First-principles data

r²SCAN predicts that BaZnAl [P-6m2] has a R at λ = 450 nm of 40 %, a R at λ = 550 nm of 44 %, a R at λ = 633 nm of 61 % and a R at λ = 650 nm of 63 %. r²SCAN gives AuNb<sub>2</sub> [No. 129] a R at λ = 450 nm of 56 %, a R at λ = 550 nm of 56 %, a R at λ = 633 nm of 60 % and a R at λ = 650 nm of 61 %. r2SCAN+rVV10 gives As1 Cu1 In2 Se2 [I4̄m2, No. 119] a R at λ = 450 nm of 30 %, a R at λ = 550 nm of 31 %, a R at λ = 633 nm of 29 % and a R at λ = 650 nm of 29 %. r2SCAN+rVV10 gives AsTe<sub>5</sub>Y<sub>5</sub> [No. 12] a R at λ = 450 nm of 31 %, a R at λ = 550 nm of 24 %, a R at λ = 633 nm of 21 % and a R at λ = 650 nm of 21 %.